Calculated properties

With r2SCAN, we obtain for Ir$_{3}$MnHf$_{4}$ [I4/mmm] a total spin moment of 0.00 μB/formula unit. With r2SCAN, we obtain for ReSi$_{18}$N$_{30}$H$_{11}$ [P1] a total spin moment of 0.00 μB/formula unit. Calculations on Li4NiFe3O8 [Cm] with r2SCAN+U yield a total spin moment of 0.00 μB/formula unit. With r2SCAN, we obtain for Mg2MnWO6 [P21/c] (remark: other calculations of this phase find no net moment) a total spin moment of 5.0 μB/formula unit. Calculations on Al$_{3}$ScO$_{6}$ [Cc] with r2SCAN yield a total spin moment of 0.00 μB/formula unit. With r2SCAN+rVV10, we obtain for MnP$_{9}$F$_{2}$ [P$\bar{3}$m1] (remark: the magnetic order is undecided) a total spin moment of 5.00 μB/formula unit. Calculations on CaSc5Mn3 [P1] with r2SCAN yield a total spin moment of 0.00 μB/formula unit. With PBEsol, we obtain for CrNb$_{4}$Si$_{3}$ [I4/mcm] a total spin moment of 0.00 μB/formula unit. Calculations on Cr$_{2}$TeO$_{6}$ [P4$_{2}$/mnm] with MGGAC (remark: other calculations of this phase find no net moment) yield a total spin moment of 6.00 μB/formula unit. With HSE06, we obtain for Al$_{2}$ScCON [R$\bar{3}$m] a total spin moment of 0.00 μB/formula unit. Calculations on AlNi$_{2}$CaO$_{6}$ [Ama2] with r2SCAN+rVV10 (remark: the magnetic order is undecided) yield a total spin moment of 0.00 μB/formula unit. With r2SCAN, we obtain for BeCaSe$_{2}$ [Fdd2] a total spin moment of 0.00 μB/formula unit. Calculations on VNbAs [P4/nmm] with r2SCAN yield a total spin moment of 0.00 μB/formula unit. With r2SCAN+rVV10, we obtain for ThIr3Si2 [P6/mmm] a total spin moment of 0.00 μB/formula unit. Calculations on LaB$_{2}$N$_{3}$ [P6$_{3}$/mcm] with r2SCAN yield a total spin moment of 0.00 μB/formula unit. With r2SCAN+rVV10, we obtain for TcWZr$_{2}$ [Fm$\bar{3}$m] a total spin moment of 0.00 μB/formula unit. Calculations on C$_{14}$H$_{8}$Fe$_{2}$N$_{6}$O$_{4}$S$_{4}$ [P$\bar{1}$] with TM (remark: other calculations of this phase find no net moment) yield a total spin moment of 2.00 μB/formula unit. With PBE, we obtain for La$_{4}$O$_{3}$N$_{2}$ [Cmcm] a total spin moment of 0.00 μB/formula unit. Calculations on IrSr$_{3}$O$_{6}$ [Ia$\bar{3}$] with r2SCAN+rVV10 yield a total spin moment of 0.00 μB/formula unit. Calculations on Co3Sn2S2 [R-3m] with HSEsol yield a total spin moment of 3.00 μB/formula unit. With r2SCAN+rVV10, we obtain for CdHgSe$_{2}$ [I$\bar{4}$2d] a total spin moment of 0.00 μB/formula unit. With PW91, we obtain for VSnS3Se [P3m1] (remark: another spin order may be lower) a total spin moment of 1.07 μB/formula unit. With PBEsol, we obtain for CuCsCl$_{3}$ [P6$_{3}$/mmc] (remark: doubtful) a total spin moment of 1.00 μB/formula unit. With r2SCAN, we obtain for LaPdGa6 [P4/mmm] a total spin moment of 0.00 μB/formula unit. With PBE+U, we obtain for Al$_{2}$Eu$_{3}$As$_{4}$ [C2/c] a total spin moment of 21.00 μB/formula unit. With HSE06, we obtain for Ti$_{2}$SrRaO$_{6}$ [I4mm] a total spin moment of 0.00 μB/formula unit. With r2SCAN+rVV10, we obtain for Ca$_{3}$Sb$_{2}$O [Cmcm] a total spin moment of 0.00 μB/formula unit. With PBE, we obtain for Y3CH2Cl2 [P3m1] a total spin moment of 0.36 μB/formula unit. Calculations on Sn$_{16}$Zn$_{15}$CSb$_{32}$ [P$\bar{4}$] with HSEsol yield a total spin moment of 0.00 μB/formula unit. Calculations on Ni3(PO4)2 [P21/c] with r2SCAN+U yield a total spin moment of 0.00 μB/formula unit. Calculations on Fe$_{5}$Pt$_{6}$Co [Cmmm] with PBEsol (remark: another spin order may be lower) yield a total spin moment of 18.43 μB/formula unit. Calculations on SmZnThN3 [R3m] with r2SCAN (remark: 4f moments left out) yield a total spin moment of 0.00 μB/formula unit.